Computed values

Sr2Co2O5 (Ima2) / r²SCAN+D3 / theoretical band gap: 0.6 eV
CoCrF₆ (P1̄, No. 2), evaluated at temperature T = 300 K / r²SCAN+U / median free path (heat carriers): 19 nm / median speed (heat carriers): 3.4 km/s / median lifetime (heat carriers): 5.3 ps
BiCmBr6 (C2) / r²SCAN+rVV10 / electron density of states mass: 19 m_e / effective density of conduction states at 300 K: 2e+21 per cm³ / distance to the next conduction band of its spin: 0.00 eV / distance to the conduction bottom of the other spin: 0.49 eV / hole mass: 2.5 m_e / hole mass within layers: 2.4 m_e
Mg2Si2As3P (C2), Si vacancy / r²SCAN with HSE06 band edges (remark: further charges may be stable) / transition level above valence band (-2/-3): 1.80 eV / transition level below conduction band (-2/-3): 0.04 eV